Computed values

At the MVS level, a 2D form of monoclinic VTeI in P21/m, #11 (1 ML) shows a surface electron affinity χ of 4.77 eV.
At the DFT-r2SCAN level, Zr4InAlN2 in P-6m2 shows a real relative permittivity (n² − k²) at 633 nm of 6.0 and an imaginary part of the dielectric constant at a wavelength of 633 nm of 20.
At the DFT-r2SCAN level, orthorhombic CoYSi2 in Cmcm, #63 shows an RMS atomic displacement (Si, a axis, 298 K) of 0.090 Å, a √⟨u_b²⟩ of Si at 298 K of 0.073 Å and an rms vibrational amplitude of silicon in the c direction at 298 K of 0.079 Å.
At the r²SCAN+rVV10 level, monoclinic CuBiSrSe3 in P21/m, #11 shows a distance to the convex hull of 25 meV/atom, an energy of cohesion of 3.78 eV/atom, a density ρ of 6.34 g/cc and an energy of formation including the spin-orbit interaction of -0.944 eV/atom.
According to r²SCAN with spin–orbit coupling, Rb2AsP2 in Fmmm has a valence-band spin splitting of 0.00 meV, a coefficient α of the SOC-induced valence-band spin splitting of 0.00 eV Å, a conduction-band spin splitting of 0.00 meV and a conduction-band spin-splitting constant α of 0.00 eV Å.
According to r²SCAN+rVV10 with HSE06 band edges, a v_S center in orthorhombic ordered W0.5Mo0.5S2 in Cmm2, #35 (Wyckoff 4e, x = 0, y = 0.12, z = 0.33) has an unpaired electron count at charge 0 of 0.00 and an unpaired electron count at charge -1 of 1.
According to DFT-r2SCAN, tetragonal InNi2Zn in P4/mmm, #123 has a compression modulus of 149 GPa.
At the r²SCAN+rVV10 level, tetragonal CuFr5O2Se in P4/mmm, #123 shows an average QTAIM atomic volume of Fr of 42.2 Å³, an average QTAIM atomic volume of Cu of 26.1 Å³, an average QTAIM atomic volume of O of 16.5 Å³ and an average QTAIM atomic volume of Se of 51.7 Å³.
At the r²SCAN, from the Fermi surface level, LaNi2As2 in I4/mmm shows a mean plasma frequency of 4.25 eV.
At the DFT-r2SCAN level, monoclinic CrYO4F in C2/m, #12 shows a Cr–O nearest-neighbor distance of 1.61 Å and an Y–F nearest-neighbor distance of 2.18 Å.
At the DFT-r2SCAN level, the (110) surface of PtGa in P213 (ending in Ga over PtGa) shows an outward displacement of the outermost Ga atoms relative to the slab centre of -0.11 Å.
According to mBJ, rhombohedral ZrGe4SiN8 in R3m, #160 has a harmonic mean of the directional hole effective masses of 0.770 mₑ.
At the DFT-r2SCAN level, orthorhombic Pb4AuRb3 in Pmmn, #59 shows a shear modulus of 7.1 GPa, a Young's modulus E of 18.2 GPa, a Poisson's ratio σ of 0.29, a density ρ of 6.41 g/cc, a B of 13.4 GPa and an elastic anisotropy (universal index) of 1.3.
According to r²SCAN+U, rhombohedral VCrSc2O6 in R3, #146 has a volume per atom of 10.7 A^3/atom.
According to r²SCAN-L, cubic Pd3V in Pm-3m, #221 (-1% (001) biaxial strain) has a magnetic moment of 0.34 μB per atom.
According to r²SCAN with spin–orbit coupling, CrFeCo2 in P4/mmm has a spin magnetization of 0.47 T.
According to r²SCAN+rVV10, the (1 0 1) surface of monoclinic Zn3Te2Se in Cc, #9 (Zn-terminated, with ZnTe2Se beneath, from the bulk band edges) has a surface electron affinity χ of 3.78 eV.
According to rev-vdW-DF2, tetragonal InSe (indium(II) selenide) in I4/mmm, #139 has a volume per atom of 25.2 A^3/atom.
At the DFT-r2SCAN level, PuGe3 in Pm-3m shows a principal component of the electric field gradient at the germanium site of 13.6 ×10²¹ V/m², a quadrupole asymmetry parameter for germanium of 0.04, an absolute value of the nuclear quadrupole coupling constant of germanium of 64.6 MHz and a highest nuclear quadrupole resonance frequency of germanium of 10.8 MHz.
According to DFT-r2SCAN, LaPd3Ga9 in C2/m has a small-sphere absorption in water over the 400–700 nm range of 12 μm²/μm³ and a small-sphere absorption in water over the 700–1350 nm range of 3.3 μm²/μm³.
According to r²SCAN+rVV10, BaBS3 in P1 has a mean Bader charge on barium atoms of 1.52 e, a mean Bader charge on boron atoms of 1.74 e and a mean Bader charge on sulfur atoms of -1.09 e.
According to Eliashberg theory (on r²SCAN's linear response, with PBEsol's spin-orbit correction), Ta2Al4C5 in R-3m has a Sommerfeld coefficient γ (r2SCAN, SOC-corrected where applicable) of 6.84 mJ/(mol K²), a Tc (anisotropic Eliashberg, r2SCAN, any SOC correction included) of 8.4 K, an electron-phonon coupling constant λ of 0.96, an isotropic Eliashberg Tc of 8.2 K, a relative width of the superconducting gap distribution on the Fermi surface in r2SCAN, with any spin-orbit coupling correction of 23 % and a London magnetic penetration depth of the defect-free crystal (r2SCAN plus any SOC correction) of 92 nm.
According to MS2, ScCuSn in P63mc (remark: doubtful: it includes the strain energy of another functional's geometry) has a heat of formation of -0.63 eV/atom.
At the DFT-r2SCAN level, a film of AlNi on a-Al2O3 (remark: a learned potential made the glass) shows a vacuum WF of the gate electrode with the dielectric removed of 4.272 eV and a work of separation with slabs frozen at the interface geometry of 1.439 J m-2.
At the DFT-r2SCAN level, orthorhombic NiNaRbAs2 in Cmcm, #63 shows a m*h,∥c of 0.44 mₑ, a m*h,b of 6.1 mₑ and an effective hole mass parallel to a of 13 mₑ.
According to r²SCAN+rVV10 with HSE06 band edges, a Bi_Te center in rhombohedral ScBiTe3 in R3m, #160 (Wyckoff position 3a at (0, 0, 0.39), chemical potentials most favourable to the defect) has a formation energy E_f of the defect with charge 0 for a Fermi level at the top of the valence band of 0.25 eV and a formation energy E_f of the defect with charge -1 for a Fermi level at the top of the valence band of 0.26 eV.
At the r²SCAN+rVV10 level, tetragonal Bi2MgScBa in I-4m2, #119 shows a DOS at EF with SOC of 0.48 per eV per atom.
According to r²SCAN+rVV10 with HSE06 band edges, the cubic InP (110)/cubic InAs (110) heterointerface (remark: this method missed its lab check) has a ΔEc (InP relative to InAs) of 0.64 eV. In experiments on the interface of InP with InAs, the conduction band offset is 0.5 eV (InP's edge is the higher).
According to r²SCAN+rVV10, SnSe in I4mm has an average QTAIM atomic volume of Sn of 23.7 Å³ and an average QTAIM atomic volume of Se of 30.1 Å³.
At the Stillinger-Weber (force field) level, monoclinic ordered Cd0.25Zn0.25Hg0.5Se0.75Te0.25 in Cm, #8 shows a compression modulus of 54 GPa.
At the DFT-r2SCAN level, tetragonal BiCuOS (bismuth copper oxysulfide) in P4/nmm, #129 shows a static k value of 102.0.
According to DFT-HSE06, N substituting for O in BaTlO6I in P312 (1 in 18) has a calculated largest Eg near the Fermi energy of 2.554 eV, a calculated E_gap (HOMO-LUMO) of 2.554 eV, a total spin magnetic moment of the cell of 1 μ_B and a maximum local spin moment of 0.776 μ_B.